Calculations on RhPdZn2 (Fm-3m) (reaction: release_Zn) with the RPA on a reaction (on r2SCAN's orbitals) yield an energy to give off solid Zn by the RPA of 1.02 eV per Zn atom.